Q: What does r2SCAN with HSE06 band edges give for a nitrogen vacancy defect (VN) in LiSi$_{2}$N$_{3}$ (space group Cmc2$_{1}$, orthorhombic) (4a site at x = 0, y = 0.23, z = 0.57, growth conditions giving the lowest defect formation energy) (remark: further charges may be stable)?
A: The formation energy at the VBM for charge state +3 is -1.66 eV, the formation energy at the VBM for charge state +2 is -1.32 eV, the formation energy at the VBM for charge state +1 is -1.06 eV, the formation energy at the VBM for charge state 0 is 2.86 eV, the formation energy at the VBM for charge state -1 is 7.34 eV and the formation energy at the VBM for charge state -2 is 12.87 eV.

Q: What does r2SCAN with HSE06 band edges give for Zr on Y's site in alpha-YSF (space group P4/nmm) (in the growth that favours it most) (remark: further charges may be stable)?
A: The formation energy at the VBM for charge state +1 is -1.17 eV and the formation energy at the VBM for charge state 0 is 1.00 eV.

Q: What does r2SCAN with HSE06 band edges give for phosphorus-site carbon (CP) in ordered Rb$_{0.5}$Na$_{0.5}$ZnP (space group P-3m1, trigonal) (at the allowed chemical potentials that minimize its formation energy)?
A: The formation energy at the VBM for charge state +1 is 3.51 eV, the formation energy at the VBM for charge state 0 is 3.08 eV and the formation energy at the VBM for charge state -1 is 3.47 eV.

Task: estimate the r2SCAN with HSE06 band edges result for Si vacancy in ZnSiAsP (space group Cc) (in the growth that favours it most) (remark: further charges may be stable).
Answer: formation energy at the VBM for charge state +2 1.61 eV, formation energy at the VBM for charge state +1 1.86 eV, formation energy at the VBM for charge state 0 2.31 eV, formation energy at the VBM for charge state -1 4.05 eV, formation energy at the VBM for charge state -2 5.12 eV and formation energy at the VBM for charge state -3 6.50 eV

Q: What does r2SCAN with HSE06 band edges give for silicon-site niobium (NbSi) in ordered BeSiAs$_{0.5}$P$_{1.5}$ (space group C2, monoclinic) (at the allowed chemical potentials that minimize its formation energy)?
A: The formation energy at the VBM for charge state +1 is 2.01 eV, the formation energy at the VBM for charge state 0 is 2.65 eV, the formation energy at the VBM for charge state -1 is 4.10 eV and the formation energy at the VBM for charge state -2 is 6.68 eV.

Task: estimate the r2SCAN with HSE06 band edges result for a hydrogen interstitial ($\mathrm{H_{i}}$) in Al$_{2}$CS (space group I-42d, tetragonal) (at the allowed chemical potentials that minimize its formation energy).
Answer: formation energy at the VBM for charge state +1 -0.34 eV and formation energy at the VBM for charge state -1 3.86 eV

Task: estimate the r2SCAN+rVV10 with HSE06 band edges result for selenium-site nitrogen (NSe) in BiSiSe$_{3}$ (space group R-3, rhombohedral) (at the allowed chemical potentials that minimize its formation energy).
Answer: formation energy at the VBM for charge state 0 3.38 eV and formation energy at the VBM for charge state -1 3.40 eV

Task: estimate the r2SCAN with HSE06 band edges result for N on O's site in Ca2Ge7O16 (space group P-4b2) (site 8i at 0.07 0.86 0.34, in the growth that favours it most).
Answer: formation energy at the VBM for charge state +3 -1.42 eV, formation energy at the VBM for charge state +2 0.21 eV, formation energy at the VBM for charge state 0 2.79 eV and formation energy at the VBM for charge state -1 5.41 eV

Task: estimate the r2SCAN with HSE06 band edges result for interstitial Se in AgScSe2 (space group P-3m1) (in the growth that favours it most).
Answer: formation energy at the VBM for charge state +2 2.61 eV, formation energy at the VBM for charge state +1 2.15 eV, formation energy at the VBM for charge state 0 2.26 eV, formation energy at the VBM for charge state -1 4.05 eV and formation energy at the VBM for charge state -2 4.64 eV

Q: What does r2SCAN with HSE06 band edges give for oxygen-site nitrogen (NO) in SrCu$_{2}$O$_{2}$ (space group I4$_{1}$/amd, tetragonal) (at the allowed chemical potentials that minimize its formation energy) (remark: further charges may be stable)?
A: The formation energy at the VBM for charge state 0 is 3.27 eV and the formation energy at the VBM for charge state -1 is 4.67 eV.

Task: estimate the r2SCAN with HSE06 band edges result for a hydrogen interstitial ($\mathrm{H_{i}}$) in ZnSnAsP (space group I2$_{1}$2$_{1}$2$_{1}$, orthorhombic) (at the allowed chemical potentials that minimize its formation energy).
Answer: formation energy at the VBM for charge state +1 0.86 eV and formation energy at the VBM for charge state -1 2.83 eV

Task: estimate the r2SCAN with HSE06 band edges result for Al on Mg's site in karrooite (MgTi2O5) (space group Cmcm) (in the growth that favours it most) (remark: further charges may be stable).
Answer: formation energy at the VBM for charge state +1 -3.66 eV

Q: What does r2SCAN with HSE06 band edges give for Al on Ti's site in Hf7TiO16 (space group P1) (in the growth that favours it most)?
A: The formation energy at the VBM for charge state +2 is 0.99 eV, the formation energy at the VBM for charge state 0 is 1.99 eV and the formation energy at the VBM for charge state -1 is 3.02 eV.

Q: What does r2SCAN with HSE06 band edges give for interstitial beryllium ($\mathrm{Be_{i}}$) in MgBe$_{2}$S$_{3}$ (space group Cc, monoclinic) (at the allowed chemical potentials that minimize its formation energy)?
A: The formation energy at the VBM for charge state +2 is -2.58 eV, the formation energy at the VBM for charge state 0 is 4.06 eV, the formation energy at the VBM for charge state -1 is 7.77 eV and the formation energy at the VBM for charge state -2 is 11.86 eV.

Task: estimate the r2SCAN with HSE06 band edges result for a gallium vacancy defect (VGa) in ordered CuIn$_{0.5}$Ga$_{0.5}$O$_{2}$ (space group P-3m1, trigonal) (at the allowed chemical potentials that minimize its formation energy).
Answer: formation energy at the VBM for charge state -3 6.70 eV

Q: What does r2SCAN+rVV10 with HSE06 band edges give for Si on Al's site in Al4SbAs3 (space group P-43m) (in the growth that favours it most)?
A: The formation energy at the VBM for charge state +1 is -0.08 eV and the formation energy at the VBM for charge state 0 is 1.25 eV.

Q: What does r2SCAN with HSE06 band edges give for sulfur-site bromine (BrS) in RuSbS (space group P2$_{1}$/c, monoclinic) (at the allowed chemical potentials that minimize its formation energy)?
A: The formation energy at the VBM for charge state +1 is 0.92 eV, the formation energy at the VBM for charge state 0 is 1.89 eV and the formation energy at the VBM for charge state -1 is 3.08 eV.

Task: estimate the r2SCAN with HSE06 band edges result for interstitial oxygen ($\mathrm{O_{i}}$) in In$_{6}$WO$_{12}$ (space group R-3, rhombohedral) (at the allowed chemical potentials that minimize its formation energy).
Answer: formation energy at the VBM for charge state +4 0.42 eV, formation energy at the VBM for charge state +3 -0.27 eV, formation energy at the VBM for charge state +1 1.22 eV, formation energy at the VBM for charge state 0 2.68 eV, formation energy at the VBM for charge state -1 5.43 eV and formation energy at the VBM for charge state -2 7.23 eV

Task: estimate the r2SCAN+rVV10 with HSE06 band edges result for Mg on Cu's site in AgCuZnSnSe4 (space group I-4) (in the growth that favours it most).
Answer: formation energy at the VBM for charge state +1 -0.13 eV and formation energy at the VBM for charge state 0 0.65 eV

Q: What does r2SCAN with HSE06 band edges give for interstitial oxygen ($\mathrm{O_{i}}$) in Sc$_{11}$Nb$_{3}$O$_{24}$ (space group P1, triclinic) (at the allowed chemical potentials that minimize its formation energy)?
A: The formation energy at the VBM for charge state +2 is 1.04 eV, the formation energy at the VBM for charge state +1 is 1.50 eV, the formation energy at the VBM for charge state 0 is 2.69 eV and the formation energy at the VBM for charge state -2 is 6.09 eV.

Q: What does r2SCAN with HSE06 band edges give for sulfur-site phosphorus (PS) in Ag$_{8}$GeS$_{6}$ (space group Pna2$_{1}$, orthorhombic) (4a site at x = 0.12, y = 0.27, z = -0.01, growth conditions giving the lowest defect formation energy)?
A: The formation energy at the VBM for charge state -1 is 1.72 eV.

Q: What does r2SCAN+rVV10 with HSE06 band edges give for interstitial oxygen ($\mathrm{O_{i}}$) in Ba$_{4}$Bi$_{2}$O (space group I4mm, tetragonal) (at the allowed chemical potentials that minimize its formation energy) (remark: further charges may be stable)?
A: The formation energy at the VBM for charge state 0 is 1.98 eV.

Q: What does r2SCAN with HSE06 band edges give for S vacancy in Al4C2SeS (space group I-4) (in the growth that favours it most) (remark: further charges may be stable)?
A: The formation energy at the VBM for charge state +2 is -0.87 eV, the formation energy at the VBM for charge state +1 is 0.60 eV and the formation energy at the VBM for charge state 0 is 2.30 eV.

Q: What does r2SCAN with HSE06 band edges give for a calcium vacancy defect ($\mathrm{Va_{Ca}}$) in Ca$_{3}$VN$_{3}$ (space group Cmcm, orthorhombic) (4c site (0, 0.11, 0.25), most favorable growth conditions for this defect) (remark: further charges may be stable)?
A: The formation energy at the VBM for charge state -1 is 3.55 eV and the formation energy at the VBM for charge state -2 is 4.49 eV.